Computed values

## Pt4NbHf (C2/m)
DFT (r2SCAN) results
unit cell volume (Z = 2): 200.3 Å³

## BaCa2P2 (P-3m1)
PET-OMAD-S (machine-learned potential) results
cell volume: 149.6 Å³
number of atoms in the cell: 5
volume per atom: 29.92 Å³